Q: What does HSE06 give for a substitutional Sc impurity at the Zr site in CoZr₂ [I4/mcm] (1 in 16)?
A: The substitution energy E_sub is 0.03 eV.

Task: estimate the r2SCAN+rVV10 result for a substitutional Co impurity at the Ge site in orthorhombic magnesium germanium nitride (1 in 8).
Answer: substitution energy E_sub 3.15 eV

Task: estimate the PET-MAD-S 1.6 (machine-learned potential) result for Li substituting for Ge (site 1 of 3) in Sn2Ge3S2Se3 [Cm] (1 in 9).
Answer: substitution energy E_sub -2.43 eV

Task: estimate the LDA result for a substitutional Au impurity at the In site (site 2 of 2) in gamma-indium monoselenide (1 in 14) (remark: doubtful: it includes the strain energy of another functional's geometry).
Answer: substitution energy E_sub 2.13 eV

Q: What does r2SCAN+rVV10+SOC give for a substitutional Bi impurity at the Hg site (site 1 of 2) in Hg₂AgBSe₄ [I4̄] (1 in 8) (remark: doubtful)?
A: The substitution energy E_sub is 1.18 eV.

Task: estimate the SCAN+rVV10 result for a substitutional Au impurity at the Ag site in Ga₂AgPtSr [Cmme] (1 in 6) (remark: doubtful: it includes the strain energy of another functional's geometry).
Answer: substitution energy E_sub -0.93 eV

Task: estimate the PBEsol result for a substitutional Cu impurity at the Ir site in IrZr₃ [C2] (1 in 8).
Answer: substitution energy E_sub 1.87 eV

Q: What does r2SCAN+rVV10 give for a substitutional In impurity at the Hf site in hafnium pyrovanadate [Pa3̄] (1 in 4)?
A: The substitution energy E_sub is 8.49 eV.

Task: estimate the r2SCAN result for Cd substituting for Al (8-fold site) in HfNi4Al3 [R-3m] (1 in 12).
Answer: substitution energy E_sub 1.55 eV

Q: What does r2SCAN give for a substitutional vanadium impurity at the Nb site (site 2 of 4) in MoNb₄CN₄ [P3m1] (1 in 16)?
A: The substitution energy E_sub is 0.35 eV.

Q: What does HSE06 give for Mg substituting for Co in Ta2Co [I4/mcm] (1 in 8)?
A: The substitution energy E_sub is 2.70 eV.

Task: estimate the PBEsol result for a substitutional Se impurity at the S site in RuPS [P2₁/c] (1 in 12).
Answer: substitution energy E_sub 0.64 eV

Q: What does rev-vdW-DF2 give for Mo substituting for Hf in HfPdCuGa [F-43m] (1 in 8) (remark: doubtful: it includes the strain energy of another functional's geometry)?
A: The substitution energy E_sub is 2.41 eV.

Q: What does BEEF-vdW give for As substituting for Si in Nb4AlSiC2 [P-6m2] (1 in 4) (remark: doubtful: it includes the strain energy of another functional's geometry)?
A: The substitution energy E_sub is -0.05 eV.

Q: What does r2SCAN give for a substitutional Nb impurity at the W site in ordered W₀.₅Mo₀.₅Pd₂ [P4/mmm] (1 in 9) (remark: doubtful)?
A: The substitution energy E_sub is -1.01 eV.

Q: What does r2SCAN+SOC give for a substitutional Hf impurity at the Mo site in MoTaN [P4/nmm] (1 in 8)?
A: The substitution energy E_sub is 0.49 eV.

Task: estimate the HSE06 result for a substitutional Ga impurity at the Sn site (7-fold site) in Sn₄NiPd₂ [R3̄m] (1 in 16).
Answer: substitution energy E_sub -0.31 eV

Task: estimate the HSE06 result for a substitutional C impurity at the N site in Sr₄N₂BrI [R3̄m] (1 in 8) (remark: doubtful: it includes the strain energy of another functional's geometry).
Answer: substitution energy E_sub 3.57 eV

Q: What does PBEsol give for a substitutional As impurity at the Zn site in chalcopyrite zinc germanium phosphide [I4̄2d] (1 in 8)?
A: The substitution energy E_sub is 2.86 eV.

Q: What does HSE06 give for a substitutional Pt impurity at the Si site in SiC₂N₄ [Pn3̄m] (1 in 8)?
A: The substitution energy E_sub is 9.53 eV.

Task: estimate the LDA result for Pt substituting for In in chalcopyrite AgInSe2 [I-42d] (1 in 8) (remark: doubtful: it includes the strain energy of another functional's geometry).
Answer: substitution energy E_sub 2.17 eV

Q: What does LDA give for Zr substituting for Y (next to 12 Si) in Y2PtSi3 [P6/mmm] (1 in 8) (remark: doubtful: it includes the strain energy of another functional's geometry)?
A: The substitution energy E_sub is 0.80 eV.

Task: estimate the MS-PBEl result for a substitutional Ga impurity at the Al site in AlCoRuHf [F4̄3m] (1 in 8) (remark: doubtful: it includes the strain energy of another functional's geometry).
Answer: substitution energy E_sub 0.48 eV

Task: estimate the vdW-DF-C09 result for a substitutional Au impurity at the Al site (site 1 of 3) in Al₅W [P6₃22] (1 in 30) (remark: doubtful: it includes the strain energy of another functional's geometry).
Answer: substitution energy E_sub 0.83 eV

Q: What does N12 give for a substitutional Ni impurity at the Pt site in Zn₂PtBa₂ [C2/m] (1 in 6) (remark: doubtful: it includes the strain energy of another functional's geometry)?
A: The substitution energy E_sub is 1.50 eV.

Task: estimate the PBEsol result for a substitutional Sc impurity at the Ba site in W₂Ba₃O₉ [R3̄c] (1 in 6).
Answer: substitution energy E_sub 2.32 eV

Task: estimate the MACE-MPA-0 (machine-learned potential) result for a substitutional Ga impurity at the Al site (site 2 of 2) in Sn₃Al₂Zn₃N₈ [P4̄] (1 in 4).
Answer: substitution energy E_sub 1.82 eV

Q: What does HSE06 give for a substitutional Hg impurity at the In site in In₂AuPt₂La₃Mg [Amm2] (1 in 8)?
A: The substitution energy E_sub is 0.22 eV.

Q: What does HSE06 give for a substitutional Zn impurity at the Ag site (site 1 of 2) in SnAg₃ [I4/mmm] (1 in 24)?
A: The substitution energy E_sub is 0.22 eV.

Task: estimate the PBEsol result for a substitutional Co impurity at the Li site (site 2 of 2) in RhScLi₂O₄ [P2/m] (1 in 8).
Answer: substitution energy E_sub 4.03 eV

Task: estimate the PET-OMat-S (machine-learned potential) result for a substitutional P impurity at the S site in Lu₂S₂Te [Immm] (1 in 10).
Answer: substitution energy E_sub 2.30 eV

Q: What does HSE06+D3(BJ) give for V substituting for S in SO3 [P21/c] (1 in 8) (remark: doubtful: it includes the strain energy of another functional's geometry)?
A: The substitution energy E_sub is -1.64 eV.